DFT results

With r2SCAN+rVV10, we obtain for CdAs4 in P21/c a density of 5.68 g/cm³, an energy above competing phases of 4 meV/atom and a cohesive energy of 2.79 eV/atom.

Calculations on orthorhombic Mn2Fe in Cmcm, no. 63 with DFT (r2SCAN) yield a colour CIELAB (L*) of 78, a colour CIELAB (a*) of 3, a colour CIELAB (b*) of 3 and a colour CIELAB (C*) of 4.

Calculations on rhombohedral CoAlO3 in R-3, no. 148 with r2SCAN+U yield an electron Frohlich coupling of 1.77, an electron polaron binding of 167 meV, an electron polaron mass of 3.1 m_e and a mean longitudinal polar phonon of 93 meV.

With r2SCAN with HSE06 band edges, we obtain for an aluminum interstitial (Al_{i}) in monoclinic Al7BN8 in Cm, no. 8 a zero phonon line (electron capture at charge +3) of 2.99 eV, a relaxation energy (electron capture at charge +3) of 1.25 eV, a mean phonon energy (electron capture at charge +3) of 79 meV, a lower bound on the Huang Rhys factor (electron capture at charge +3) of 15.8, a classical barrier to nonradiative capture (electron capture at charge +3) of 0.61 eV and an emission peak if radiative (electron capture at charge +3) of 1.74 eV.

With DFT (PBEsol), we obtain for a (001)-oriented surface of tetragonal Ti6C2O in P42/mnm, no. 136 (4.6 Å film) a work function of 3.59 eV.

Calculations on triclinic Mn13(As3O6)4(OH)14 in P-1, no. 2 with r2SCAN+U+rVV10 yield a calculated least direct gap of 2.40 eV.

With r2SCAN+rVV10, we obtain for non-crystalline B–C–N (26 at.% B, 48 at.% C and 26 at.% N, density 3.254 g/cm³) (remark: a learned potential made the glass; the glass is under strong stress; this method failed its lab check; its conductivities tend to be low) a Allen-Feldman thermal conductivity at 300 K of 2.19 W/(m K) and a thermal diffusivity at 300 K of 0.962 mm²/s.

With DFT (r2SCAN), we obtain for orthorhombic SmScRu2Si2 in Pmn21, no. 31 a bulk modulus of 140 GPa.